- NbTe2 (niobium(IV) telluride) in Fmm2, no. 42: r²SCAN+rVV10 Nb spin moment magnitude (with SOC) 0.60 μ_B, total spin moment M_spin with spin–orbit coupling (SOC) 0.86 μB per formula unit